{"formula": "rhombohedral intermetallic ScCu4Ga2", "sg": "R-3m, #166", "xc": "r²SCAN", "imaginary part of the dielectric constant due to interband transitions at 0.5 eV": 107, "imaginary part of the dielectric constant due to interband transitions at 0.75 eV": 64, "imaginary part of the dielectric constant due to interband transitions at 1 eV": 42, "imaginary part of the dielectric constant due to interband transitions at 1.25 eV": 31, "imaginary part of the dielectric constant due to interband transitions at 1.5 eV": 16, "imaginary part of the dielectric constant due to interband transitions at 2 eV": 7.9}
{"formula": "tetragonal intermetallic ScHf3Ir12", "sg": "P4/mmm, #123", "xc": "r²SCAN", "imaginary part of the dielectric constant due to interband transitions at 0.5 eV": 60, "imaginary part of the dielectric constant due to interband transitions at 0.75 eV": 38, "imaginary part of the dielectric constant due to interband transitions at 1 eV": 36, "imaginary part of the dielectric constant due to interband transitions at 1.25 eV": 45, "imaginary part of the dielectric constant due to interband transitions at 1.5 eV": 25, "imaginary part of the dielectric constant due to interband transitions at 2 eV": 23}
{"formula": "hexagonal intermetallic ZrAuAl", "sg": "P-62m, #189", "xc": "r²SCAN", "imaginary part of the dielectric constant due to interband transitions at 3 eV": 14, "imaginary part of the dielectric constant due to interband transitions at 5 eV": 11}
{"formula": "tetragonal intermetallic Sc4Mg5Zr", "sg": "P4/mmm, #123", "xc": "r²SCAN", "imaginary part of the dielectric constant due to interband transitions at 3 eV": 7.7, "imaginary part of the dielectric constant due to interband transitions at 5 eV": 7.4}
{"formula": "trigonal YAcCu2Ge2 (yttrium actinium copper germanide)", "sg": "P-3m1, #164", "xc": "r²SCAN", "imaginary part of the dielectric constant due to interband transitions at 3 eV": 9.4, "imaginary part of the dielectric constant due to interband transitions at 5 eV": 9.8}
{"formula": "orthorhombic intermetallic Ca2Ag5Zn5", "sg": "Pmmm, #47", "xc": "r²SCAN", "imaginary part of the dielectric constant due to interband transitions at 0.5 eV": 71, "imaginary part of the dielectric constant due to interband transitions at 0.75 eV": 42, "imaginary part of the dielectric constant due to interband transitions at 1 eV": 23, "imaginary part of the dielectric constant due to interband transitions at 1.25 eV": 14, "imaginary part of the dielectric constant due to interband transitions at 1.5 eV": 12, "imaginary part of the dielectric constant due to interband transitions at 2 eV": 7.8}
{"formula": "orthorhombic BaTeSe", "sg": "Imm2, #44", "xc": "r2SCAN+rVV10", "imaginary part of the dielectric constant due to interband transitions at 0.5 eV": 0.21, "imaginary part of the dielectric constant due to interband transitions at 0.75 eV": 0.19, "imaginary part of the dielectric constant due to interband transitions at 1 eV": 2.1, "imaginary part of the dielectric constant due to interband transitions at 1.25 eV": 1.5, "imaginary part of the dielectric constant due to interband transitions at 1.5 eV": 1.0, "imaginary part of the dielectric constant due to interband transitions at 2 eV": 1.5}
{"formula": "monoclinic intermetallic Pd5Bi", "sg": "C2/m, #12", "xc": "r²SCAN", "imaginary part of the dielectric constant due to interband transitions at 3 eV": 11, "imaginary part of the dielectric constant due to interband transitions at 5 eV": 5.6}